According to r2SCAN+U, NiMnTeO6 (space group P42nm) has a magnitude of e²qQ/h at the Mn site of 7.11 MHz, a position of the highest-frequency peak in the manganese NQR spectrum of 2.13 MHz, a zz component of the Te electric-field-gradient tensor in its principal axis system of -2.16 ×10²¹ V/m² and a (Vxx − Vyy)/Vzz at the Te site of 0.75.
At the hybrid DFT (HSE06) level, ZrTiMo2Si2 (space group Pmn21) shows a ΔEf of -0.7 eV/atom.
At the HSE06+BSE level, Hf2N2O (space group I4/mmm) shows an Eb (lowest direct exciton) of 0.326 eV, a photon energy of the first optically allowed exciton resonance of 3.007 eV and a BSE refractive index at 589 nm of 2.429.
At the DFT (r2SCAN) level, Ca11Re4O24 (space group I41) shows a total spin moment M_spin with spin–orbit coupling (SOC) of 1.86 μB per formula unit.
According to a fit to the RPA's screening (on r2SCAN's bands), Ba5Bi2O2 (space group P4/mmm) has a screening wavenumber of 1.14 Å⁻¹.
At the DFT (r2SCAN) level, Hf2Mn3Ge (space group P63/mmc) shows an electron occupation of the 4p subshell per germanium atom of 3.4 and a Ge 4p-band center vs. EF (occupied states) of -3.66 eV.
According to DFT (PBEsol), a Pb_{Sn} center in La2YSn (space group P4/mmm) (x_Pb = 12.5%) has a mean density of states in a window of roughly ±0.4 eV centred on EF of 1.190 states/eV per atom.
At the DFT (r2SCAN) level, Sr2V2O7 (space group C2/m) (remark: doubtful) shows an effective mass of electrons of 2.33 m0.
According to DFT (PBEsol), Pt4AlGe3 (space group Pm) has a volumetric mass density of 13.36 g/cc, an average nearest-neighbor distance ⟨dNN⟩ of 2.485 Å, a cell length a of 5.658 Å, a unit-cell parameter b of 3.685 Å, a c lattice constant of 6.111 Å and a cell angle beta (conventional cell) of 90.14 deg.
At the DFT (r2SCAN) level, a H_{i} center in Zr4C3N (space group R-3m) shows a H–host binding energy for a single guest atom of -0.99 eV, a change in cell volume induced by one extra hydrogen atom of 2.3 Å3 and a change in total magnetic moment of the cell on adding one H atom of 0.00 Bohr magnetons.
At the PBEsol on HSE06 bands + SOC level, BN (space group F-43m) (uniaxially strained by +2.4% along [111]) shows a mean mobility of electrons over crystal directions at room temperature of 985.0 cm²/(V s), an electron mobility parallel to the applied stress at room temperature of 839.8 cm²/(V s), a mean electron mobility transverse to the applied stress at room temperature of 1058 cm²/(V s), a hole mobility at room temperature averaged over x, y and z of 326.0 cm²/(V s), a hole mobility parallel to the applied stress at room temperature of 165.5 cm²/(V s) and a mean hole mobility transverse to the applied stress at room temperature of 406.2 cm²/(V s). When BN (cubic, F-43m) is measured, the hole mobility is 500 cm²/(V s) (300 K, p-type, acceptor concentration 5e18 cm-3). When BN (zincblende, F-43m) is measured, the electron mobility is 200 cm²/(V s) (n-type, highest achieved, donor density 6e16 cm-3).
At the DFT (r2SCAN) level, ScNiRhGa (space group F-43m) shows a small-sphere absorption in water over the 400–700 nm range of 16 μm²/μm³ and a small-sphere absorption in water over the 700–1350 nm range of 6.8 μm²/μm³.
According to DFT (r2SCAN), NbMnCo2 (space group Fm-3m) has a volume of 13 A^3/atom.
According to DFT (r2SCAN), a (100) slab of orthorhombic Ru2Ge3 (top layer a half layer of Ge, then Ge and Ru) has an electron work function of 4.7 eV.
According to DFT (r2SCAN), Y2VO4(AsO4) (space group I-4m2) (remark: signs depend on the cell's orientation) has a piezoelectric coefficient e15 of -0.15 C m⁻² and a piezoelectric coefficient e31 of 0.11 C m⁻².
According to r2SCAN+rVV10, CsLiSe (space group P4/nmm) has a me* in the ab plane of 0.48 m0.